* YCu2In5 (Immm, No. 71): r2SCAN interband ε2 (0.5 eV) 62, interband ε2 (0.75 eV) 69, interband ε2 (1 eV) 63, interband ε2 (1.25 eV) 54, interband ε2 (1.5 eV) 40, interband ε2 (2 eV) 35
* Cr5B3(112) on LaNbO4(110): r2SCAN+rVV10 shortest distance across 1.85 Å, interface dipole 2.35 eV
* Ti12IrIn3 (P4/mmm, No. 123): r2SCAN volume 17.9 Å³/atom
* CuNi3O4 (Cmmm), at 300 K: r2SCAN+U frequency below which heat is carried (50%) 80 cm-1, frequency below which heat is carried (90%) 224 cm-1
* ordered Ta0.0625Nb0.9375 (Cmmm, No. 65): r2SCAN bulk modulus 177 GPa
* CdGaON (Pca21, No. 29), Li-for-Cd substitution (Li_{Cd}): HSE06 transition level above valence band (0/-1) 0.84 eV, transition level below conduction band (0/-1) 0.81 eV
* Y3Pd4Sn4 (Immm): r2SCAN states at the Fermi level per eV per atom of its element (Y 4d) 0.65, states at the Fermi level per eV per atom of its element (Pd 4d) 0.24, states at the Fermi level per eV per atom of its element (Sn 5s) 0.026, states at the Fermi level per eV per atom of its element (Sn 5p) 0.33
* ordered Mg0.25Cd0.75Te (P-43m, No. 215): r2SCAN powder d 36.3 pm/V, largest d with pump and harmonic polarised alike 49.5 pm/V, refractive index 2.587, Miller ratio 0.197 pm/V
* NaY(PO4)F (C2/m, No. 12), Mg-for-Y substitution (Mg_{Y}): HSE06 (remark: further charges may be stable) transition level above valence band (0/-1) 0.88 eV, transition level below conduction band (0/-1) 6.64 eV
* InPSe2S2 (C2, No. 5): r2SCAN with spin–orbit coupling valence spin splitting 0.00 meV, valence spin splitting coefficient α 0.11 eV Å, conduction spin splitting 7 meV, conduction spin splitting coefficient α 0.12 eV Å
* hexagonal Li2O2 (P63/mmc): r2SCAN static permittivity 8.6
* Cs2In6Ge3Te14 (P-3m1, No. 164): r2SCAN+rVV10 mean electron mass 0.31 m_e